First-principles data

Compound, Space group, System, experimental value, Functional, Remark, Result
LaMnNi₄, F4̄3m, "double counting: fixed, kelvin: 600", -, "PBEsol+DMFT at 600 K with a fixed double counting, paramagnetic", -, paramagnet's gap by DMFT 0.0 eV; paramagnet's largest lasting local moment along one axis by DMFT 3.9 μB; largest instantaneous local moment along one axis by DMFT 4.03 μB
ordered Si₀.₅Ge₂.₅N₄, Pm, +1.5% biaxial strain in the (010) plane, -, PBEsol, doubtful, hole mass (harmonic mean over directions) 3.085 m_e
Li₆NI₂Cl, I4/m, -, -, r2SCAN, -, density 3.07 g/cm³; energy above competing phases 16 meV/atom; cohesive energy 2.96 eV/atom
3C-Ag, -, "(110) face, 4.4 Å film", "bulk Ag (Fm-3m): band gap = 0 eV (a metal, no gap)", PBEsol, -, theoretical band gap 0.00 eV